BaCuNbSe4 (space group I-4) by r²SCAN+rVV10 => crystallographic density Dx 5.45 g/cm³, ΔE vs. competing phases 14 meV/atom, E_coh 4.61 eV atom⁻¹
LiF (space group P42/mnm) by r²SCAN => crystallographic density Dx 2.10 g/cm³, ΔE vs. competing phases 44 meV/atom, E_coh 4.36 eV atom⁻¹; vs experiment: LiF (Fm-3m): density 2.638 g/cm³ (single crystal, 298 K), cohesive energy 203.8 kcal/mol, or 4.419 eV per atom
Mn2CrTaO6 (space group R3) by PBE+U => crystallographic density Dx 6.24 g/cm³
Be2AlF7 (space group P-4m2) by r²SCAN => crystallographic density Dx 2.57 g/cm³, ΔE vs. competing phases 65 meV/atom, E_coh 5.32 eV atom⁻¹
Sr2PdH4 (space group I4/mmm) by r²SCAN => crystallographic density Dx 4.53 g/cm³, ΔE vs. competing phases 4 meV/atom
DyMgCoNi3 (space group R3m) by r²SCAN => crystallographic density Dx 8.28 g/cm³, ΔE vs. competing phases 11 meV/atom, total DOS at the Fermi energy 0.40 per eV per atom
PtAuF6 (space group P-1) by r²SCAN => crystallographic density Dx 7.54 g/cm³, ΔE vs. competing phases 8 meV/atom, E_coh 3.10 eV atom⁻¹
W2FeCoSi2 (space group Ama2) by r²SCAN => crystallographic density Dx 12.14 g/cm³, E_coh 6.06 eV atom⁻¹, total DOS at the Fermi energy 0.51 per eV per atom
ScNi (space group Pm-3m) by r²SCAN => crystallographic density Dx 5.53 g/cm³, ΔE vs. competing phases -48 meV/atom, E_coh 4.81 eV atom⁻¹, total DOS at the Fermi energy 0.65 per eV per atom
Co8Ni3Cu3 (space group P4/mmm) by r²SCAN => crystallographic density Dx 9.11 g/cm³, ΔE vs. competing phases 47 meV/atom, E_coh 4.50 eV atom⁻¹, total DOS at the Fermi energy 0.68 per eV per atom
Zr4RuP (space group P4/mcc) by r²SCAN => crystallographic density Dx 7.05 g/cm³, E_coh 6.11 eV atom⁻¹, total DOS at the Fermi energy 1.074 per eV per atom
NpRu2Al (space group Fm-3m) by r²SCAN => crystallographic density Dx 11.82 g/cm³, ΔE vs. competing phases -8 meV/atom, E_coh 5.67 eV atom⁻¹, total DOS at the Fermi energy 0.58 per eV per atom
SrPbHgWO6 (space group R3) by r²SCAN => crystallographic density Dx 8.72 g/cm³, ΔE vs. competing phases 95 meV/atom, E_coh 4.98 eV atom⁻¹
TlTe (space group P-3m1) by r²SCAN+rVV10 => crystallographic density Dx 7.52 g/cm³, ΔE vs. competing phases 156 meV/atom, E_coh 2.55 eV atom⁻¹, total DOS at the Fermi energy 0.11 per eV per atom; vs experiment: TlTe (tetragonal, I4/mcm): density 8.42 g/cm³
Fe2O(SO4)F2 (space group Ima2) by GGA-PBE => crystallographic density Dx 2.70 g/cm³, E_coh 4.56 eV atom⁻¹
YNbO4 (space group I41/amd) by r²SCAN => crystallographic density Dx 4.67 g/cm³, ΔE vs. competing phases 121 meV/atom, E_coh 6.99 eV atom⁻¹; vs experiment: YNbO4 (C2/c): density 5.52 g/cm³